Task: estimate the SevenNet-0 (machine-learned potential) result for Pb5Si8C (R3m, no. 160) (remark: without LO-TO splitting).
Answer: highest phonon wavenumber at q = 0 (without LO–TO splitting) 668 1/cm

Q: What does r2SCAN+rVV10 give for Ca2SnS4 (calcium tin sulfide) (Cmmm, no. 65) (at 600 K)?
A: The κL is 3.1 W/(m K), the lattice contribution to thermal conductivity in the isotopically pure limit is 3.1 W/(m K), the polycrystalline lattice thermal conductivity (100 nm grain size) is 2.4 W/(m K), the thermal diffusivity α (lattice only) is 1.9 mm²/s, the constant-volume heat capacity is 1.63 MJ/(m³ K) and the heat-capacity-weighted anharmonic linewidth (% of frequency) is 3.5.

Task: estimate the HSE result for CsCoSbCl6 (P312, no. 149).
Answer: largest absolute integrated magnetization in any Co atomic sphere 2.69 Bohr magnetons

Task: estimate the r²SCAN result for tin replacing silicon at the interface between TiSi(001) and Si(111) (1.95×10¹⁴ per cm²) (remark: the contact is strongly strained; an idealized interface; this method failed its lab check).
Answer: energy on the substitutional site in the interior of Si relative to the main interface site 0.48 eV, energy for Si-site substitution in the sixth atomic plane of Si with respect to the main interfacial site 0.46 eV, relative energy (Si site in the 3rd Si atomic layer vs. main interface site) 0.41 eV, ΔE (substituting for Si in Si atomic layer 2, relative to the main interface site) 0.29 eV, energy change on moving the impurity from the main interface site to a substitutional site in the first silicon atomic layer 0.00 eV and substitutional impurity energy on the silicon site in the bulk region of TiSi, referenced to the principal interface site 1.06 eV

Q: What does r2SCAN+rVV10 give for a Hf(10-10) contact to monolayer PtSe2 (remark: the sheet didn't stay whole)?
A: The unrelaxed work of adhesion is 4.24 J m⁻², the vertical separation dz at the interface is 1.85 Å, the contact work function is 3.98 eV and the VL shift on addition of the two-dimensional layer is 0.811 eV.

Q: What does r2SCAN with HSE06 band edges give for InAlAs2(001) with a Zr6FeAl2 overlayer (remark: this method failed its lab check)?
A: The Schottky barrier to the conduction band is 0.38 eV and the Schottky barrier to the valence band is 0.98 eV.

Q: What does r²SCAN give for Sr2PN3 (Cmce, no. 64)?
A: The wavenumber of the highest-lying longitudinal polar phonon is 1015 1/cm.

Task: estimate the r²SCAN result for Mn2VTe4 (manganese vanadium telluride) (C2/m, no. 12).
Answer: Fermi-level density of states 0.38 per eV per atom